DFT results

biphenyl (C12H10), (100) surface plane by r2SCAN+rVV10 => surface energy 0.1 J/m²
CrMn2Ru (P4/mmm) by r²SCAN => site moments (Cr) -3.02 μB, site moments (Mn) 3.56 μB, site moments (Ru) 0.20 μB
As2Be4KP (C2/m) by SevenNet-0 (machine-learned potential) => shear modulus (Hill average) 16.23 GPa, Young's modulus (Hill average) 43.37 GPa, Poisson's ratio (Hill average) 0.336, longitudinal speed of sound in a polycrystal 4.570 km/s, transverse speed of sound in a polycrystal 2.270 km/s, elastic Debye temperature 295.7 K
PtS2Se2Ti (P3m1) by r2SCAN+D3(BJ) => lattice constant a 3.556 Å, lattice constant c 11.29 Å, density 6.246 g/cm³, mean distance to the nearest neighbour 2.449 Å, shortest distance from Se to its first shell of neighbours 2.471 Å, longest distance from Se to its first shell of neighbours 2.578 Å
Ag2Br6Zr (R-3) by r2SCAN+rVV10 => energy of formation -1.1 eV per atom
dolomite-type B2BaO6Ti, Ti_i, at the chemical potential limit most favorable to the defect by r2SCAN with HSE06 band edges (remark: further charges may be stable; The perfect crystal gains by a distortion that a defect or a carrier set off in another calculation, so it is probably unstable at 0 K, and these numbers are for the undistorted form) => formation energy with Fermi level at valence band top (charge +4) -9.46 eV, formation energy with Fermi level at valence band top (charge +3) -6.94 eV
La2Pd4Ga3Bi (P-4m2) by r²SCAN => width of hyperbolic range 0.00 eV, mean interband ε2 from 800 to 2500 nm 44
fluorite-type PtSn2 (Fm-3m), Fe_Pt, 1-in-8 replacement by OFR2 (remark: doubtful) => density of states within about 0.4 eV of the Fermi level 0.356 states/eV per atom
Mg2Pd2Ga3 (C2/m) by r²SCAN => resistivity times mean free path along worst axis 23.8 ×10⁻¹⁶ Ω m²
CuPdRh (P4/nmm) by r²SCAN => field gradient Vzz (Cu) -0.12 ×10²¹ V/m², field gradient's asymmetry (Cu) 0.00, quadrupole coupling size (Cu) 0.630 MHz, highest NQR line (Cu) 0.315 MHz
Cd3IO6 (R-3) by r²SCAN => calculated least direct gap 1.56 eV, calculated band gap with spin-orbit coupling 1.30 eV
BaF6Nb (P-1) by r²SCAN => mean Bader charge (Ba) 1.78 e, mean Bader charge (Nb) 2.72 e, mean Bader charge (F) -0.75 e
BaBr2(101) [Pnma] on top of RbYS2(10-11) [R-3m] by r2SCAN+rVV10 => work of separation 0.536 J/m², shortest distance across 3.00 Å, interface dipole 1.55 eV
hexagonal CsNiF3 (P63/mmc) by r2SCAN+U => electrons per atom (filled shells, Cs 5p) 6.0, band centre from the valence band top (filled shells, Cs 5p) -5.53 eV, electrons per atom (filled shells, Ni 3d) 8.2, band centre from the valence band top (filled shells, Ni 3d) -1.72 eV, electrons per atom (filled shells, F 2p) 5.7, band centre from the valence band top (filled shells, F 2p) -2.56 eV
MnO6Pb2Pu (C2/m) by r2SCAN+U => nearest neighbours (Pu–O) 1.91 Å, nearest neighbours (Mn–O) 1.94 Å, nearest neighbours (Pb–O) 2.44 Å
Nb2RuZr (Immm) by r²SCAN => states at the Fermi level 0.52 per eV per atom
HoS3Sc (Pnma) by r²SCAN => electrons per atom (filled shells, Ho 5d) 1.8, electrons per atom (filled shells, Sc 3d) 1.6, electrons per atom (filled shells, S 3p) 4.8, band centre from the valence band top (filled shells, S 3p) -2.27 eV
Co9S8 (Fm-3m) by r²SCAN => hydrostatic bulk modulus 114 GPa
Cu6ZnIn (Pmm2) by r²SCAN => field gradient Vzz (Zn) 1.02 ×10²¹ V/m², field gradient's asymmetry (Zn) 0.13, quadrupole coupling size (Zn) 3.00 MHz, highest NQR line (Zn) 0.896 MHz, field gradient Vzz (In) 1.17 ×10²¹ V/m², field gradient's asymmetry (In) 0.92
Ge3PbTi8 (Imm2), P = 2.5 GPa by r²SCAN => longest distance from Ge to its first shell of neighbours 2.975 Å, change in volume -1.802 %
RbIrPbH6 (P3m1) by r2SCAN shifted to the HSE06 gap => refractive index at long wavelengths 2.19, electronic permittivity 4.78, refractive index at 589 nm 2.31, birefringence at long wavelengths 0.301, birefringence at 589 nm 0.370, Abbe number 12
Au3FrS2 (P-3m1) by TM => mean electron mass 0.33 electron masses
Na2LaYS4 (I-4m2) by GGA-PBEsol => mean electron mass 0.42 electron masses
MnGeSe3 (P21/m) by r2SCAN+rVV10 => electrons per atom (filled shells, Mn 3d) 5.3, band centre from the Fermi level (filled shells, Mn 3d) -3.52 eV, electrons per atom (filled shells, Ge 4s) 1.7, band centre from the Fermi level (filled shells, Ge 4s) -7.71 eV, electrons per atom (filled shells, Ge 4p) 2.1, electrons per atom (filled shells, Se 4p) 4.5
Fe4ReV (F-43m) by GGA-PBEsol => volume 11 Å³ per atom
Hf3Si2(111) [P4/mbm]/AgLaOS(103) [P4/nmm] Schottky contact by r2SCAN+rVV10 with HSE06 band edges (remark: this method failed a lab check: a barrier's change between two metals on one substrate) => electron barrier 0.59 eV, hole barrier 1.80 eV
GdP2Pd2 (I4/mmm) by HSE => net moment 1.4 μB per atom
Au2La3Sn4 (C2/m) by r²SCAN => calculated band gap 0.0 eV
NiSbV6 (Pm-3) by r²SCAN => magnon bandwidth 153 meV
Na4O6 (Cc) by HSE => calculated least direct gap 0.28 eV
LaNb3O9 (C2/m) by r²SCAN (remark: has imaginary modes; without LO-TO splitting) => top optical phonon 948 cm⁻¹
Nb4Co3PtSi8 (I-42m) by PET-OMat-S (machine-learned potential) => bulk modulus 164 GPa